{"formula": "O6RuSr2Ta", "sg": "P4/mmm, tetragonal", "xc": "MACE-MPA-0 (machine-learned potential)", "unit cell volume [Å³]": 132.9, "number of formula units Z": 1}
{"formula": "cubic O3SnSr", "xc": "rev-vdW-DF2", "unit cell volume (5 atoms) [Å³]": 70.00, "volume per atom [Å³]": 14.00}
{"formula": "Ga2Pu", "sg": "P6/mmm, hexagonal", "xc": "SevenNet-l3i5 (machine-learned potential)", "unit cell volume [Å³]": 61.99, "number of formula units Z": 1}
{"formula": "AcNiO6Os", "sg": "P312, trigonal", "xc": "r2SCAN+U", "unit cell volume (9 atoms) [Å³]": 123.9, "volume per atom [Å³]": 13.77}
{"formula": "Rb2NbF6", "sg": "P-3m1", "xc": "r²SCAN", "unit cell volume (9 atoms) [Å³]": 151.3, "volume per atom [Å³]": 16.81}
{"formula": "BiLi3O4", "sg": "I-43m, cubic", "xc": "r²SCAN", "unit cell volume (Z = 8) [Å³]": 653.9, "volume per atom [Å³]": 10.22}
{"formula": "Fe2Rh", "sg": "I4/mmm", "xc": "r²SCAN", "unit cell volume [Å³]": 77.10, "number of formula units Z": 2}
{"formula": "cubic Heusler InLuPt2", "xc": "PBE", "unit cell volume (16 atoms) [Å³]": 305.6, "volume per atom [Å³]": 19.10}